Computed values

1. Bi₆SeO₁₂ (space group R-3), O self-interstitial (Oᵢ): r2SCAN with HSE06 band edges emission bandwidth at 300 K for electron capture by a center of charge 0 0.57 eV